Within DD-RSH-CAM, a Co dopant on a Te site in B1 Bi3 O9 Te1 [P63] (remark: further charges may be stable) is found to have a (3+/1+) CTL above the VBM of 0.56 eV, a (3+/1+) CTL below the CBM of 4.28 eV, a (1+/2-) CTL above the VBM of 1.61 eV, a (1+/2-) CTL below the CBM of 3.23 eV, a (2-/3-) CTL above the VBM of 1.70 eV and a (2-/3-) CTL below the CBM of 3.15 eV. Ag2ZnPbSe4 [I-42m] (at 3 GPa) was studied in HSE (remark: without LO-TO splitting), where its highest phonon wavenumber at q = 0 (without LO–TO splitting) equals 228 cm^-1.